Task: estimate the MS-PBEl result for the Sn_Al defect in AlRuZr [P31m] (1 in 9) (remark: doubtful: it includes the strain energy of another functional's geometry).
Answer: substitution energy 0.1 eV

Task: estimate the r2SCAN with HSE06 band edges result for the N_S defect in Ca2P2S6 [P2_1/c] (site 4e at 0.08 0.19 0.93, in the growth that favours it most).
Answer: formation energy with Fermi level in mid gap 1.60 eV

Q: What does r2SCAN+rVV10 give for CuPtSe2 [P2/m]?
A: The energy of formation is -0.3 eV/atom.

Q: What does DFT-r2SCAN give for Ag3CrS8Ti3 [R-3m]?
A: The site moments (Cr) is 2.67 μB and the site moments (Ti) is -0.48 μB.